Computed values

formula; space group; functional; remark; result
PdAgO2; Pmmm; TM; -; "cell volume 54.52 Å³; number of atoms in the cell 4; volume per atom 13.63 Å³"
YPbPS; P4/mmm; PW91; -; conventional cell volume (Z = 1) 98.19 Å³
W3NbGeSi7; P4mm; r²SCAN; -; "cell volume V 166.6 Å³; number of formula units Z 1"
ordered In0.75Ga0.25P0.75Sb0.25; Amm2; SevenNet-0 (machine-learned potential); -; cell volume (16 atoms) 435.7 Å³
MgCd2ZnSe4; P3m1; PET-MAD-S 1.6 (machine-learned potential); -; "conventional cell volume 213.3 Å³; number of atoms in the cell 8; volume per atom 26.66 Å³"
ZrPt27Au17B6; P3m1; LDA; -; conventional cell volume (Z = 1) 746.6 Å³
Mg2Zn4Se5Te; P3m1; GGA-PBEsol; -; unit cell volume (12 atoms) 294.8 Å³
TaSn2; I4/mcm; r2SCAN+SOC; -; "cell volume (Z = 4) 267.3 Å³; volume per atom 22.27 Å³"
Mg3SnSe4; Pm-3m; GGA-PBE; -; "volume of the unit cell 183.5 Å³; number of formula units Z 1"
SbSeO; C2; rVV10; -; unit cell volume (Z = 4) 260.1 Å³
NaPF6 (sodium hexafluorophosphate); R-3; LDA; -; "volume of the unit cell (hexagonal axes) 253.9 Å³; number of atoms in the cell 24"
Cu5V2O8; P-1; r2SCAN+U; -; conventional cell volume (Z = 1) 191.5 Å³
NbMoSSe3; P3m1; GFN1-xTB (tight binding); doubtful: it relaxed to a cell whose proportions differ from the given one's by over 8%; volume of the conventional unit cell (12 atoms) 218.5 Å³
CaMgBr4; P2/m; r2SCAN+rVV10; -; "volume of the unit cell (6 atoms) 175.8 Å³; volume per atom 29.30 Å³"
Hf2PtTe6; P-3m1; rVV10; -; "cell volume V 270.4 Å³; number of formula units Z 1"
Sc8InS4; I4/m; r²SCAN; -; "unit-cell volume 537.7 Å³; number of atoms in the cell 26"